- tetragonal NiCu₄Pt₂Rh (space group No. 139), -1% biaxial strain in the (001) plane: LDA density of states N(E) averaged over approximately EF ± 0.2 eV 1.354 states/eV per atom
- PtZn2Ga (space group P4/mmm): PBEsol density of states N(E) averaged over approximately EF ± 0.2 eV 0.234 states/eV per atom, Voigt–Reuss–Hill shear modulus 35.83 GPa, modulus of elasticity (Hill average) 98.58 GPa, elastic stiffness c11 134.3 GPa, elastic stiffness c12 129.2 GPa, elastic stiffness c13 101.2 GPa
- hexagonal Zr₃Li (space group No. 194): r2SCAN (remark: doubtful: the average over energy may be far from the value at the Fermi level itself, and can even change the other way) density of states N(E) averaged over approximately EF ± 0.2 eV 1.223 states/eV per atom
- orthorhombic Mo₆TaTi (space group No. 38): vdW-DF density of states N(E) averaged over approximately EF ± 0.2 eV 0.538 states/eV per atom
- NiAs-type AlAs (space group No. 194), +2% biaxial strain in the (0001) plane: HSE06 density of states N(E) averaged over approximately EF ± 0.2 eV 0.117 states/eV per atom, E_strained − E_unstrained 7.560 meV atom⁻¹, direction-averaged in-plane stress σip (positive for tension) 3.545 GPa
- tetragonal SnAg (space group No. 141): PBEsol density of states N(E) averaged over approximately EF ± 0.2 eV 0.357 states/eV per atom, avg. Fermi velocity vF 10.30 10⁵ m/s, intraband plasma frequency ωp (isotropic average) 7.205 eV, Drude ħω_p (ab-plane component) 6.978 eV, c-axis Drude plasma frequency 7.638 eV, directionally averaged resistivity–mean free path product 10.50 10⁻¹⁶ Ω m²
- Ru3PtNiAl5 (space group P4mm): r²SCAN+SOC density of states N(E) averaged over approximately EF ± 0.2 eV 0.384 states/eV per atom
- trigonal In₂CuAu₂Ag (space group No. 156): HSE06 density of states N(E) averaged over approximately EF ± 0.2 eV 0.194 states/eV per atom
- Li2CdTl (space group F-43m): LDA density of states N(E) averaged over approximately EF ± 0.2 eV 0.243 states/eV per atom, avg. Fermi velocity vF 11.29 10⁵ m/s
- orthorhombic Au₇PtHf (space group No. 44): HSE06 density of states N(E) averaged over approximately EF ± 0.2 eV 0.325 states/eV per atom
- tetragonal Ta₂PbBaO₆ (space group No. 123), +2% biaxial strain in the (001) plane: MS2 density of states N(E) averaged over approximately EF ± 0.2 eV 0.357 states/eV per atom
- orthorhombic Ag₂Au₃Ba₃(110) slab (space group No. 63), 8.8 Å film: r²SCAN+D3(BJ)-ATM density of states N(E) averaged over approximately EF ± 0.2 eV 0.582 states/eV per atom